First-principles data

| formula | symmetry | case | method | remark | result |
|---|---|---|---|---|---|
| PuCsBr5 | No. 2 | - | r2SCAN+rVV10 | - | electron effective mass along [10−1] 8.3 m0 |
| TiGaLaO5 | No. 15 | - | r2SCAN shifted to the HSE06 gap | - | direct absorption onset at α = 1 μm⁻¹ 4.71 eV; calculated absorption onset relative to the band gap 0.16 eV; direct absorption onset at α = 10 μm⁻¹ 5.01 eV; direct optical absorption coefficient α at λ = 589 nm 0.00 per μm; ideal solar cell efficiency for a 0.5 μm thick absorber with direct absorption only 0.0 % |
| IrCo3 | No. 25 | - | DFT-PBEsol | - | intrinsic resistivity at 300 K 17.0 μΩ·cm |
| NiCu2Al | I4/mmm | (100) surface, 7.0 Å film | DFT-HSE06 | doubtful: it includes the strain energy of another functional's geometry | surface formation energy 1.75 J/m2 |